Simulation summary

1. monoclinic ScNi5Ga7 in C2, neutral scandium-on-gallium antisite defect (ScGa) (next to 5 Ga, 5 Ni and 2 Sc), 26-atom cell, μi = μi(pure element): LDA (remark: doubtful: it includes the strain energy of another functional's geometry) formation energy E_f -0.17 eV
2. In2GeTe in I-42d, neutral Ge vacancy, Ge-rich: r2SCAN+rVV10 formation energy E_f 1.74 eV
3. orthorhombic Mg3MnO4 in Cmmm, neutral magnesium monovacancy (VMg) (site 2 of 2), 32-atom cell, μi = μi(pure element): r2SCAN+rVV10 formation energy E_f 4.09 eV
4. cubic InGa12Al3N16 in I-43m, neutral nitrogen monovacancy (VN), N-rich regime: r²SCAN formation energy E_f 3.14 eV
5. CdS in P1, neutral S vacancy (site 2 of 6), 36-atom cell, Cd-rich: rev-vdW-DF2 (remark: doubtful: it includes the strain energy of another functional's geometry) formation energy E_f 0.83 eV
6. monoclinic In7GaO12 in C2/c, neutral gallium monovacancy (VGa), Ga-rich regime: r²SCAN formation energy E_f 9.62 eV
7. orthorhombic KLi2As in Pmmn, neutral potassium monovacancy (VK), K-rich regime: r²SCAN formation energy E_f 1.72 eV
8. Ga3Al5P2As6 in R3m, neutral H interstitial, 48-atom cell, from the pure elements: HSE06 (remark: doubtful: it includes the strain energy of another functional's geometry) formation energy E_f 2.01 eV